r²SCAN+U predicts that Sr2CrF6 in P42/mnm, No. 136 has an E_form of -3.6 eV atom⁻¹.
r²SCAN predicts that Ba4CaMg5 in P4/mmm, No. 123 has a small-sphere absorption in water over the 400–700 nm range of 30 μm²/μm³ and a small-sphere absorption in water over the 700–1350 nm range of 10 μm²/μm³.
r²SCAN gives Na4Be2SnSi6O18·2H2O in C2/c an atomic volume of 11 A^3/atom.
PBEsol+D3 gives Cs8AgAu3Bi4 in C2/m, No. 12 an atomic volume of 39 A^3/atom.
HSE06 predicts that SrY2Se4 in Cmcm, No. 63 has a theoretical smallest valence-to-conduction band separation at the same k-point of 2.17 eV and a theoretical E_gap with SO coupling of 1.69 eV.
r²SCAN gives CaCrH5 in Pnma, No. 62 an antiferromagnetic ordering temperature of 240 K, a mean-field critical temperature of 607 K, a Weiss temperature of 428 K, an energy width of the spin-wave spectrum of 159 meV and a fastest spin-wave speed of 17 km s⁻¹.
r²SCAN gives YMgCu in C2/m an atomic volume of 22 A^3/atom.
r²SCAN+rVV10 predicts that Ba2SiSe4 in P21/m has a theoretical smallest valence-to-conduction band separation at the same k-point of 2.76 eV.
r²SCAN gives Ni-B-Ta glass (38 at.% B and 12 at.% Ta, balance Ni) (remark: a learned potential made the glass) a density of 9.54 g cm⁻³.
r²SCAN gives NaAl5Ti2O12 in Pbam, No. 55 an aluminum 3p occupation number per atom of 0.7, an occupied Al 3p band center relative to the valence band maximum of -3.69 eV, a titanium 3d occupation number per atom of 1.9, an occupied Ti 3d band center relative to the valence band maximum of -3.10 eV, an oxygen 2p occupation number per atom of 5.1 and an occupied O 2p band center relative to the valence band maximum of -2.47 eV.
r²SCAN predicts that KSr2Ta3O10 in P4/mmm, No. 123 has a hole eff. mass (ab plane) of 2.4 m_e and a hole effective mass along the c axis of 21 m_e.
r²SCAN+U gives Li3Cr2TiO6 in P-1, No. 2 an E_form of -2.5 eV atom⁻¹.
r²SCAN with HSE06 band edges gives antisite F on the S sublattice in SrCuSF in P4/nmm, No. 129 (in the growth that favours it most) a defect formation energy at mid-gap of 2.40 eV.
r²SCAN shifted to the HSE06 gap predicts that Rb3TaBr2F6 in C2/m has a long-wavelength refractive index of 1.48, a high-frequency dielectric constant of 2.18, a refractive index n (λ = 589 nm) of 1.49, a long-wavelength birefringence of 0.020, a birefringence (λ = 589 nm) of 0.022 and a V-number of 46.
MACE-MPA-0 (machine-learned potential) gives HfSn3Zr4N2 in Fmmm (on the lattice of HfTi3Zr4N2) a min. optical phonon freq. at Γ (imag. as negative) of 42.23 cm^-1.
HSE06 gives a Zn-on-Sc substitution in discandium trisulfide in P-1, No. 2 (site 2i at 0.33 0.33 0) a (+1/−1) CTL above the VBM of 0.36 eV and a (+1/−1) CTL below the CBM of 1.87 eV.
HSEsol gives SnMoO4 in I41md, No. 109 an E_form of -1.8 eV atom⁻¹.
r²SCAN+rVV10 predicts that amorphous Ga17Te50S33 (remark: a learned potential made the glass; the alloy has partly unmixed) has a density of 4.76 g cm⁻³.
spin-polarised G₀W₀@r²SCAN (with PBEsol+U's spin-orbit coupling added) predicts that MnGeO4 in I41md, No. 109 (start: r²SCAN) has an exchange splitting of the conduction band edge from G0W0 on top of r2SCAN including spin-orbit coupling of 0.00 eV and a spin-orbit-corrected offset of the lowest empty d level above EC in single-shot GW starting from r2SCAN of 0.00 eV.
r²SCAN predicts that Mg4IrZn in I4/mcm, No. 140 has a spectral position of the reflectivity minimum of 400 nm and a reflectance R(λ_dip) of 52 %.
r²SCAN predicts that Cm in Fm-3m, No. 225 has an imaginary part of the dielectric constant due to interband transitions at 3 eV of 12 and an imaginary part of the dielectric constant due to interband transitions at 5 eV of 6.7.
r²SCAN predicts that AgZn8Ga2 in C2/m, No. 12 has a silver 4d occupation number per atom of 9.8, an occupied Ag 4d band center relative to the Fermi level of -5.61 eV, a zinc 3d occupation number per atom of 10, an occupied Zn 3d band center relative to the Fermi level of -7.87 eV, a gallium 4s occupation number per atom of 1.5 and an occupied Ga 4s band center relative to the Fermi level of -6.42 eV.
r²SCAN+rVV10 gives K3ScS3 in C2/m, No. 12 an average volume of potassium atoms by Bader partitioning of 22.8 Å³, an average volume of scandium atoms by Bader partitioning of 11.6 Å³ and an average volume of sulfur atoms by Bader partitioning of 42.8 Å³.
PBEsol predicts that strontium dioxide in Pnma, No. 62 (at 10 GPa) has a theoretical band gap of 3.7 eV.